With DFT-r2SCAN, we obtain for rhombohedral YB₂C in R-3m a volume of the conventional unit cell (hexagonal axes, Z = 9) of 407.5 Å³ and a volume per atom of 11.32 Å³. With optB86b-vdW, we obtain for hexagonal KSnN in P6₃mc a volume of the conventional unit cell (Z = 2) of 123.1 Å³.